Simulation summary

[r²SCAN] Al2Zn9Ba8Si35 (space group No. 146): unit cell volume (hexagonal axes) = 3473 Å³, number of formula units Z = 3
[PET-OMAD-S (machine-learned potential)] Ga2NiLa (space group No. 65): unit cell volume (Z = 4) = 306.3 Å³
[PET-MAD-S 1.6 (machine-learned potential)] TiHf3CN3 (space group No. 71): unit cell volume (16 atoms) = 182.3 Å³, volume per atom = 11.39 Å³
[rev-vdW-DF2] Sn2InCo3 (space group No. 99): unit cell volume (6 atoms) = 101.2 Å³, volume per atom = 16.87 Å³